Calculated properties

## MoO$_{3}$ in P6$_{3}$, hexagonal, (10$\bar{1}$0) plane strained biaxially by +2.4%, remaining dimensions unchanged
HSE06 results
calculated band gap: 3.54 eV
measured: unstrained MoO3 (Pnma): optical gap = 3.1 eV (commercial sample, approximate, optical absorption edge)

## Cs2PtCl3F in No. 38
HSE06 results
calculated band gap: 3.72 eV

## La$_{4}$MgTi$_{3}$O$_{12}$ in P$\bar{1}$, triclinic
HSE06 results
calculated band gap: 1.50 eV

## SrCuCoF$_{6}$ in C2, monoclinic
HSE06 results
calculated band gap: 3.53 eV

## CsCoZrSe$_{3}$ in P2$_{1}$/m, monoclinic
HSE06 results
calculated band gap: 0.98 eV

## Mn$_{3}$O$_{5}$F in P$\bar{1}$, triclinic
HSE06 results
calculated band gap: 0.00 eV

## Ac2PuTe3 in Immm
HSE06 results
calculated band gap: 0.00 eV

## NbOBr3 in P-421m
r2SCAN+rVV10 results
calculated band gap: 2.23 eV

## NaAg$_{2}$TlSe$_{2}$ in P$\bar{3}$m1, trigonal, (11$\bar{2}$0) facet, 4.5 Å thick film
HISS+SOC results
calculated band gap: 2.01 eV

## Mn$_{12}$Zn$_{4}$CN$_{3}$ in P4/mmm, tetragonal
r2SCAN results
calculated band gap: 0.00 eV

## PbMgNpO6 in P-31c
r2SCAN results
calculated band gap: 1.04 eV

## In2Te5 in C2/m
HSE06 results
calculated band gap: 0.00 eV